DFT results

| Formula | Symmetry | Case | Functional | Remark | Result |
|---|---|---|---|---|---|
| CuPdF5 | C2/c, no. 15 | - | r2SCAN+rVV10 | - | formation energy -1.55 eV/atom |
| La3U2Tc4 | C2/m, no. 12 | - | r²SCAN | - | absorption of a small sphere in water (400 to 700 nm) 11 μm²/μm³; absorption of a small sphere in water (700 to 1350 nm) 3.6 μm²/μm³ |
| BaSb | P-62m, no. 189 | at a temperature of 300 K | r2SCAN+rVV10 | - | cubic forces at classical thermal displacements percent of harmonic 22; four phonon percent of heat carrying phonons scattering 6; tunnelling percent of conductivity 7 |
| GaCr3Se5 | C2/m, no. 12 | - | r²SCAN | - | electron mass (along b) 2.0 m_e; electron mass (at 10° from a) 2.3 m_e; electron mass (at 10° from the normal to the ab plane) 5.6 m_e |
| RbEuMnO3 | Cmcm | - | r2SCAN+U | - | mean Bader basin volume (Rb) 27.8 Å³; mean Bader basin volume (Eu) 16.4 Å³; mean Bader basin volume (Mn) 11.6 Å³; mean Bader basin volume (O) 18.4 Å³ |
| TaNbMn | Imma, no. 74 | - | r²SCAN | - | lowest optical phonon at the zone centre (negative if imaginary) 87.73 cm⁻¹ |
| MgHgSn2As4 | I-4 | at 600 K | r2SCAN+rVV10 | - | frequency below which heat is carried (50%) 21 cm-1; frequency below which heat is carried (90%) 90 cm-1 |
| Ca3ZnO4 | P4/mmm, no. 123 | - | r²SCAN | - | volume 12.8 Å³/atom |
| Cs2CaCl4 | I4/mmm, no. 139 | - | r²SCAN | - | density 2.97 g/cm³; energy above competing phases 0 meV/atom; cohesive energy 3.76 eV/atom |
| Ta3Sb | P4/mmm, no. 123 | - | r²SCAN | - | interband ε2 (0.5 eV) 45; interband ε2 (0.75 eV) 37; interband ε2 (1 eV) 33; interband ε2 (1.25 eV) 30; interband ε2 (1.5 eV) 31; interband ε2 (2 eV) 24 |
| C16H28Mg3N2O24 | P-1, no. 2 | - | r2SCAN+rVV10 | - | volume 8.7 Å³/atom |
| BiCrS2 | R-3m, no. 166 | - | r²SCAN | - | shear modulus 25.1 GPa; Young's modulus 67.9 GPa; Poisson ratio 0.35; density 6.16 g/cm³; hydrostatic bulk modulus 75.6 GPa; universal anisotropy index 6.0 |
| Ag3MgF6 | P21/c | - | r²SCAN | - | bulk modulus 73 GPa |
| Pd3Ni on a-HfO2 | - | - | r²SCAN | a learned potential made the glass; this method failed a lab check: effective work function on HfO₂ | effective work function 4.782 eV |
| aluminum monotelluride | P-3m1, no. 164 | - | rVV10 | - | lowest optical phonon at the zone centre (negative if imaginary) 48.86 cm⁻¹ |
| Ti2PdC | P63/mmc | - | r²SCAN | - | states at the Fermi level per eV per atom of its element (Ti 3d) 1.16; states at the Fermi level per eV per atom of its element (Pd 4d) 0.27; states at the Fermi level per eV per atom of its element (C 2p) 0.11 |
| InAlGaAs2P | Cm | - | HSE06 | - | calculated band gap 1.22 eV |
| BaAgAuTe2 | Cmme, no. 67 | - | r2SCAN+rVV10 | - | gap slope with pressure -82.1 meV/GPa; calculated gap slope with log volume 3.41 eV; calculated least direct gap slope with log volume 2.06 eV; hydrostatic bulk modulus 41.6 GPa |
| HfTi2Te3H6 | Cm, no. 8 | - | PET-MAD-S 1.6 (machine-learned potential) | - | formation energy -0.44 eV/atom |
| Rh2AgZn3 | P4/mmm, no. 123 | - | r2SCAN+SOC | - | volume 14.0 Å³/atom |
| CsUAuTe3 | Cmcm, no. 63 | - | r²SCAN | - | formation energy -1.01 eV/atom |
| MgZrSb2 | Imm2, no. 44 | - | r2SCAN+rVV10 | - | calculated band gap 0.00 eV |
| Mn3Co | P4/mmm, no. 123 | (110) slab, film thickness 5.9 Å | PBEsol+DMFT | - | largest lasting moment of a d shell in the paramagnet 3.435 μB; largest instantaneous moment of a d shell 3.616 μB |
| beta-hafnium nitride bromide | R-3m, no. 166 | valence-band holes | HSE06 + spin-orbit coupling | - | Seebeck coefficient at 900 K (doping 1e+18 per cm³) 650 μV/K; Seebeck coefficient at 900 K (doping 1e+19 per cm³) 452 μV/K; Seebeck coefficient at 900 K (doping 1e+20 per cm³) 258 μV/K; Seebeck coefficient at 900 K (doping 1e+21 per cm³) 93 μV/K |